## La₂IrGa₁₀ in I4/mmm, No. 139, (001) face, Ga termination above 2 Ga and, on the other side, La termination above Ga
r²SCAN results
avg. surface energy γ_s: 1.02 J/m^2
half the trace of the mean surface stress tensor (tensile positive): 0.0 N/m

## LaMnCoSi2 in I-4m2, (101) surface, ending in Mn over Si and, on the other side, ending in La over Co
r²SCAN results
avg. surface energy γ_s: 1.64 J/m^2
half the trace of the mean surface stress tensor (tensile positive): 1.0 N/m

## Y4IrTe2Se in P2/m, (10-1) surface, ending in Y2IrTe over Y and, on the other side, ending in Y over TeSe
r2SCAN+rVV10 results
avg. surface energy γ_s: 0.80 J/m^2
half the trace of the mean surface stress tensor (tensile positive): 1.3 N/m

## Bi2CoAlO6 in R3, (10-11) surface, ending in half a plane of O over Bi, O, O and Al and, on the other side, ending in half a plane of O over Co, O and O
r2SCAN+U results
avg. surface energy γ_s: 1.50 J/m^2
half the trace of the mean surface stress tensor (tensile positive): -0.9 N/m

## Y₅Mg₁₃Cu₅ in Cmcm, No. 63, (021) face, Mg termination above Mg, Mg (out of YMg₂Cu), Mg, Cu, Mg, YMg, YMgCu (out of YMg₂Cu) and Mg and, on the other side, Mg termination above Mg, Mg (out of YMg₂Cu), Mg, Cu, YMg, YMgCu (out of YMg₂Cu) and Mg
r²SCAN results
avg. surface energy γ_s: 1.04 J/m^2
half the trace of the mean surface stress tensor (tensile positive): 0.4 N/m

## Ba₅Bi₃ in P6₃/mcm, No. 193, (101̄0) face, Ba termination above Ba and Bi and, on the other side, BaBi termination above Ba
r2SCAN+rVV10 results
avg. surface energy γ_s: 0.59 J/m^2
half the trace of the mean surface stress tensor (tensile positive): 0.4 N/m

## Zn₂Sn₂Sb₃As in C2, No. 5, (001) face, Sb termination above Zn and, on the other side, Zn termination above Sb
r2SCAN+rVV10 results
avg. surface energy γ_s: 0.71 J/m^2
half the trace of the mean surface stress tensor (tensile positive): 1.3 N/m

## Ti₃AuH₃ in Pm3̄n, No. 223, (110) face, Au termination above TiH and, on the other side, TiH termination above TiH and TiH
r²SCAN results
avg. surface energy γ_s: 2.09 J/m^2
half the trace of the mean surface stress tensor (tensile positive): 1.3 N/m

## cubic Laves phase NbBe₂, (111) face, 3 Be termination above Nb and, on the other side, Nb termination above Be
r²SCAN results
avg. surface energy γ_s: 2.51 J/m^2
half the trace of the mean surface stress tensor (tensile positive): 1.7 N/m

## Ti₂MnGa in P4/mmm, No. 123, (101) face, Ti termination above Ga and, on the other side, Mn termination above Ti
r²SCAN results
avg. surface energy γ_s: 2.44 J/m^2
half the trace of the mean surface stress tensor (tensile positive): 2.2 N/m

## GeSi₇O₁₆ in P3₁21, No. 152, (011̄1) face, 3 O termination above O and, on the other side, 4 O termination above Ge₂Si₁₀O₁₆
r²SCAN results
avg. surface energy γ_s: 1.19 J/m^2
filled surface-state position with respect to the VB maximum: 2.98 eV
depth of empty surface states below the conduction band minimum: 0.63 eV
half the trace of the mean surface stress tensor (tensile positive): 0.8 N/m

## BeZnGe₂As₄ in I4̄, No. 82, (101) face, a half layer of Zn termination above As
r²SCAN results
avg. surface energy γ_s: 0.96 J/m^2
half the trace of the mean surface stress tensor (tensile positive): 1.2 N/m

## K₂Hg₇ in P3̄m1, No. 164, (0001) face, Hg termination above K and, on the other side, K termination above 3 Hg
r²SCAN results
avg. surface energy γ_s: 0.26 J/m^2
half the trace of the mean surface stress tensor (tensile positive): 0.2 N/m

## MnCoGe in P3m1, No. 156, (0001) face, Ge termination above Co, Mn and Ge and, on the other side, Mn termination above Co
r²SCAN results
avg. surface energy γ_s: 1.32 J/m^2
half the trace of the mean surface stress tensor (tensile positive): 0.0 N/m

## La₅Si₃O in I4/mcm, No. 140, (101) face, La termination above La and Si and, on the other side, La termination above Si
r²SCAN results
avg. surface energy γ_s: 0.95 J/m^2
half the trace of the mean surface stress tensor (tensile positive): 0.4 N/m

## La₆FeCoIn₂ in I4mm, No. 107, (101) face, La₃In termination above Fe and, on the other side, Co termination above La₃In and Fe
r²SCAN results
avg. surface energy γ_s: 0.82 J/m^2
half the trace of the mean surface stress tensor (tensile positive): 0.2 N/m

## α-Ta₅Si₃ in I4/mcm, No. 140, (110) face, 2 Ta termination above Si and, on the other side, Ta₂Si₂ termination above 2 Ta
r²SCAN results
avg. surface energy γ_s: 2.85 J/m^2
half the trace of the mean surface stress tensor (tensile positive): 2.9 N/m

## SrN₂ in I4/mmm, No. 139, (101) face, N termination above N and, on the other side, Sr termination above N
r²SCAN results
avg. surface energy γ_s: 1.04 J/m^2
half the trace of the mean surface stress tensor (tensile positive): -0.5 N/m

## CuV₆O₁₅ in P1̄, No. 2, (010) face, a half layer of O termination above Cu
r²SCAN results
avg. surface energy γ_s: 0.45 J/m^2
half the trace of the mean surface stress tensor (tensile positive): -0.1 N/m

## MgHgS₂ in P3m1, No. 156, (101̄0) face, MgS termination above HgS and, on the other side, HgS termination above MgS
r²SCAN results
avg. surface energy γ_s: 0.39 J/m^2
half the trace of the mean surface stress tensor (tensile positive): 0.0 N/m

## SrGaGeH in P3m1, No. 156, (101̄0) face, GaH termination above Ge and, on the other side, Sr termination above Ge
r²SCAN results
avg. surface energy γ_s: 0.86 J/m^2
depth of empty surface states below the conduction band minimum: 0.29 eV
half the trace of the mean surface stress tensor (tensile positive): 1.1 N/m

## Mg2In in P-62m, (11-20) surface, ending in Mg over 3 In and, on the other side, ending in 2 Mg over Mg
r²SCAN results
avg. surface energy γ_s: 0.78 J/m^2
half the trace of the mean surface stress tensor (tensile positive): 1.3 N/m

## Sr₂YRh₄Sn₃ in P4̄m2, No. 115, (100) face, SrYRh₂Sn termination above SrRh₂Sn₂ and, on the other side, SrRh₂Sn₂ termination above SrYRh₂Sn
r²SCAN results
avg. surface energy γ_s: 1.08 J/m^2
half the trace of the mean surface stress tensor (tensile positive): 1.2 N/m

## Ba₃SrIrO₆ in R3̄c, No. 167, (101̄1) face, O termination above BaSr and, on the other side, Ba termination above O
r²SCAN results
avg. surface energy γ_s: 1.02 J/m^2
half the trace of the mean surface stress tensor (tensile positive): 0.5 N/m

## CuGaTeS in I2₁2₁2₁, No. 24, (101) face, Te termination above Ga and, on the other side, Cu termination above S
r²SCAN results
avg. surface energy γ_s: 0.39 J/m^2
half the trace of the mean surface stress tensor (tensile positive): -0.1 N/m

## MgHf2In3 in Cmmm, (010) surface, ending in MgIn over Hf and, on the other side, ending in Hf over In
r²SCAN results
avg. surface energy γ_s: 1.15 J/m^2
half the trace of the mean surface stress tensor (tensile positive): 2.4 N/m

## Zr6MnGe2 in P-62m, (11-20) surface, ending in 2 Zr over MnGe2 and, on the other side, ending in Zr over 2 Zr
r²SCAN results
avg. surface energy γ_s: 1.73 J/m^2
half the trace of the mean surface stress tensor (tensile positive): 1.9 N/m

## NdCuIn in P6̄2m, No. 189, (112̄1) face, CuIn termination above Nd and, on the other side, 2 Cu termination above 2 Nd
r²SCAN results
avg. surface energy γ_s: 1.07 J/m^2
half the trace of the mean surface stress tensor (tensile positive): 1.1 N/m

## TiGeO₄ in Cmmm, No. 65, (110) face, O termination above Ge and, on the other side, O termination above Ti
r²SCAN results
avg. surface energy γ_s: 1.05 J/m^2
half the trace of the mean surface stress tensor (tensile positive): 1.0 N/m

## Mg₅Ta₃N₈ in R3̄m, No. 166, (101̄1) face, a half layer of Mg₂Ta₂ termination above 4 N
r²SCAN results
avg. surface energy γ_s: 2.94 J/m^2
half the trace of the mean surface stress tensor (tensile positive): -2.3 N/m

## BeZnSi₂As₄ in I4̄, No. 82, (110) face, BeSiAs₂ termination above ZnSiAs₂ and, on the other side, ZnSiAs₂ termination above BeSiAs₂
r²SCAN results
avg. surface energy γ_s: 0.87 J/m^2
depth of empty surface states below the conduction band minimum: 0.82 eV
half the trace of the mean surface stress tensor (tensile positive): 0.8 N/m

## NiPd2 in I4/mmm, (101) surface, ending in Pd over Pd and, on the other side, ending in Ni over Pd
r²SCAN results
avg. surface energy γ_s: 1.83 J/m^2
half the trace of the mean surface stress tensor (tensile positive): 1.7 N/m